Computed values

compound  symmetry  case  functional  remark  theoretical electronic band gap [eV]
Cd₅OSe₄  I4̄m2, no. 119  lattice parameters set to Cd₅OS₄ values  DFT-HSE06  -  1.45
CsScMnBr₆  P312, no. 149  (112̄0) surface, film 3.4 angstroms in thickness  HISS  -  4.69
Pb₃Hg₃Se₅Te  P3m1, no. 156  -  revTPSS  -  0.00
MgMn₂Ge₄O₁₂  C2, no. 5  -  r2SCAN+U  -  1.16
La₂NiCuBi₄  P4̄m2, no. 115  -  r2SCAN+rVV10  -  0.00
Mg5Hf3  P4/mmm  -  DFT-r2SCAN  -  0.00
Hf₂Zr₃  C2/c, no. 15  -  DFT-r2SCAN  -  0.00
Cu₂CdSiSe₂Te₂  Fmm2, no. 42  lattice parameters set to Cu₂ZnSiSe₂Te₂ values  DFT-HSE06  -  1.32
Sr₂AgUS₅  Cmc2₁, no. 36  -  DFT-HSE06  -  1.38
Ba₈Mn₈O₂₁  Pm, no. 6  -  r2SCAN+U  -  1.52
Ag₃MnO₄  C2/m, no. 12  -  DFT-HSE06  -  0.00
In3Ga3Bi  R-3  -  DFT-r2SCAN  -  0.00
CaTiGeO₅  C2/c, no. 15  -  DFT-r2SCAN  -  3.27
NaDySe₂  R3̄m, no. 166  -  DFT-HSE06  4f levels left out  2.62
Rb₃KRu₂O₈  P3̄m1, no. 164  -  DFT-HSE06  -  2.63
Ac2O3  P-3m1  -3% biaxial strain in the (0001) plane  DFT-HSE06  -  4.89
SrCuGaF₆  C2, no. 5  -  DFT-HSE06  -  2.98
Ca₂MnPt₃Ge₄  P4̄m2, no. 115  -  DFT-r2SCAN  -  0.00
Sc₃Br₇Cl  Cm, no. 8  -  DFT-HSE06  -  0.00
Ba4CoFeN4  Cm  -  DFT-r2SCAN  -  0.37
SrCaAgMg  P2₁/m, no. 11  -  DFT-HSE06  -  0.00
CdZnTe2  R3m  -  DFT-r2SCAN  -  1.22
CuHfSnS₃  Pmma, no. 51  -  DFT-HSE06  -  0.00
SrPd2GeP  I4mm  -  r2SCAN+SOC  -  0.00
Nb2TaMo4  R3m  -  DFT-HSE06  -  0.00
Al₄P₂AsSb  Amm2, no. 38  (001) plane strained biaxially by -1.5%  DFT-HSE06  -  0.86
AgCrUS₄  Imma, no. 74  -  DFT-HSE06  -  1.05
Cs₁₂Cd₆Te₁₁  Cm, no. 8  -  r2SCAN+rVV10  -  1.79
Ba₃(BO₃)₂  R3̄c, no. 167  -  GW (G0W0@r2SCAN)  -  6.88
Cd₅STe₄  I4̄, no. 82  -  DFT-HSE06  -  1.52
SnGe₂SiSe₈  P4̄, no. 81  (100) plane strained biaxially by -1%  DFT-HSE06  -  2.70
PbPtNpO6  P-31c  -  DFT-r2SCAN  -  1.72